At the r²SCAN level, CuVF4 [No. 14] shows a volume of the conventional unit cell (Z = 2) of 136.7 Å³.

According to GFN1-xTB (tight binding), 1T-TiS2 (remark: doubtful: it relaxed to a cell whose proportions differ from the given one's by over 8%) has a volume of the conventional unit cell (3 atoms) of 51.96 Å³.